DFT results

r2SCAN predicts that IrRh₂Se₆ (#12) has a bulk modulus of 109 GPa.
r2SCAN gives NbMgB₄ (#51) a bulk modulus of 226 GPa.